Calculated properties

We ran DFT-r2SCAN on TaVGeC (P63mc) and found that its mean Ta Bader volume is 12.8 Å³, its mean V Bader volume is 9.1 Å³, its mean Ge Bader volume is 18.9 Å³ and its mean C Bader volume is 11.2 Å³.
We ran DFT-r2SCAN on tetragonal SrBi2Ta2O9 and found that its mean Sr Bader volume is 15.3 Å³, its mean Bi Bader volume is 19.0 Å³, its mean Ta Bader volume is 8.8 Å³ and its mean O Bader volume is 13.0 Å³.
When rhombohedral O12 Rb2 Te3 Zr1 (R-3m, no. 166) is calculated with DFT-r2SCAN, the mean Rb Bader volume is 28.8 Å³, the mean Zr Bader volume is 9.9 Å³, the mean Te Bader volume is 8.3 Å³ and the mean O Bader volume is 15.1 Å³.
We ran DFT-r2SCAN on rhombohedral Ca4 Mn1 N8 Ta3 (R-3m, no. 166) and found that its mean Ca Bader volume is 11.2 Å³, its mean Mn Bader volume is 9.6 Å³, its mean Ta Bader volume is 10.4 Å³ and its mean N Bader volume is 13.5 Å³.
We ran r²SCAN+rVV10 on tetragonal Bi5 Se1 Sr8 (I-4, no. 82) and found that its mean Sr Bader volume is 21.9 Å³, its mean Bi Bader volume is 56.1 Å³ and its mean Se Bader volume is 44.9 Å³.
When monoclinic Nb9 W1 (P2_1/m, no. 11) is calculated with DFT-r2SCAN, the mean Nb Bader volume is 17.4 Å³ and the mean W Bader volume is 20.7 Å³.
When triclinic PtC10N2H8Br2Cl2 (P-1, no. 2) is calculated with r²SCAN+rVV10, the mean N Bader volume is 11.3 Å³, the mean H Bader volume is 5.5 Å³, the mean Pt Bader volume is 20.1 Å³, the mean C Bader volume is 10.2 Å³, the mean Br Bader volume is 34.1 Å³ and the mean Cl Bader volume is 29.2 Å³.
We ran r²SCAN+U+rVV10 on C4H9Li2MoNO9 (C2/m) and found that its mean Li Bader volume is 3.1 Å³, its mean Mo Bader volume is 9.2 Å³, its mean C Bader volume is 6.5 Å³, its mean O Bader volume is 15.5 Å³, its mean N Bader volume is 10.1 Å³ and its mean H Bader volume is 3.8 Å³.